DFT results

Compound	Space group	Theory	Result
Zn2PtO4	P4322	r2SCAN	m*_DOS (electrons) 2.6 m₀; effective density of states in the conduction band at room temperature 1.1e+20 cm^-3; energy difference between the first and second conduction bands 0.00 eV; hole effective mass mh* 5.3 m₀; hole density-of-states effective mass 6.9 m₀; VB effective density of states at room temperature 4.5e+20 cm^-3
Ti5BaO11	P2_1/c	r2SCAN	m*_DOS (electrons) 3.0 m₀; effective density of states in the conduction band at room temperature 1.3e+20 cm^-3; energy difference between the first and second conduction bands 0.00 eV; hole effective mass mh* 3.3 m₀; hole density-of-states effective mass 3.4 m₀; VB effective density of states at room temperature 1.6e+20 cm^-3
C10H8CdN2O2S2	P2_1/c	r2SCAN+rVV10	m*_DOS (electrons) 4.0 m₀; effective density of states in the conduction band at room temperature 2e+20 cm^-3; energy difference between the first and second conduction bands 0.00 eV; hole effective mass mh* 1.5 m₀; hole density-of-states effective mass 3.5 m₀; VB effective density of states at room temperature 1.6e+20 cm^-3
RaFe2OS2	Pmmn	r2SCAN	m*_DOS (electrons) 8.1 m₀; effective density of states in the conduction band at room temperature 5.8e+20 cm^-3; ΔE to next CB (same spin) 0.00 eV; hole effective mass mh* 12 m₀; hole density-of-states effective mass 15 m₀; VB effective density of states at room temperature 1.4e+21 cm^-3
Zr2ON2	P1	r2SCAN	m*_DOS (electrons) 0.72 m₀; effective density of states in the conduction band at room temperature 1.5e+19 cm^-3; energy difference between the first and second conduction bands 0.67 eV; hole effective mass mh* 2.3 m₀; hole density-of-states effective mass 3.8 m₀; VB effective density of states at room temperature 1.9e+20 cm^-3
CuGdSrTeS2	Cmcm	r2SCAN+rVV10	m*_DOS (electrons) 1.1 m₀; effective density of states in the conduction band at room temperature 2.9e+19 cm^-3; ΔE to next CB (same spin) 0.30 eV; hole effective mass mh* 0.58 m₀; hole density-of-states effective mass 2.1 m₀; VB effective density of states at room temperature 7.5e+19 cm^-3
U(PO4)Cl	Cmcm	r2SCAN+U	m*_DOS (electrons) 6.7 m₀; effective density of states in the conduction band at room temperature 4.4e+20 cm^-3; ΔE to next CB (same spin) 0.00 eV; E_CBM(opposite spin) − E_CBM 0.96 eV; hole effective mass mh* 7.3 m₀; hole density-of-states effective mass 7.0 m₀
AlBiK2Te4	I-42m	r2SCAN+rVV10	m*_DOS (electrons) 1.8 m₀; effective density of states in the conduction band at room temperature 6e+19 cm^-3; energy difference between the first and second conduction bands 0.31 eV; hole effective mass mh* 0.48 m₀; hole density-of-states effective mass 0.94 m₀; VB effective density of states at room temperature 2.3e+19 cm^-3
Hg3PuS2Cl6	C2/m	r2SCAN+rVV10	m*_DOS (electrons) 14 m₀; effective density of states in the conduction band at room temperature 1.3e+21 cm^-3; ΔE to next CB (same spin) 0.20 eV; E_CBM(opposite spin) − E_CBM 0.91 eV; hole effective mass mh* 2.2 m₀; hole density-of-states effective mass 1.6 m₀
antimonselite (Sb2Se3)	-	r2SCAN+rVV10	m*_DOS (electrons) 1.5 m₀; effective density of states in the conduction band at room temperature 4.4e+19 cm^-3; energy difference between the first and second conduction bands 0.00 eV; hole effective mass mh* 0.91 m₀; hole density-of-states effective mass 2.8 m₀; VB effective density of states at room temperature 1.2e+20 cm^-3
AgSr2Br5	C2/c	r2SCAN+rVV10	m*_DOS (electrons) 0.36 m₀; effective density of states in the conduction band at room temperature 5.3e+18 cm^-3; energy difference between the first and second conduction bands 1.64 eV; hole effective mass mh* 1.0 m₀; hole density-of-states effective mass 1.6 m₀; VB effective density of states at room temperature 5.2e+19 cm^-3